Computed values

Sr2Ga2Ge (C2/m)
functional: DFT-r2SCAN
V/N: 27.1 Å^3/atom

monoclinic Ca2Hg2O12Ti3Zr (P2_1/c)
functional: DFT-r2SCAN
calculated density: 6.45 g/cc
E_hull (compound itself excluded from the hull): 64 meV per atom
cohesive energy (E_coh): 5.75 eV/atom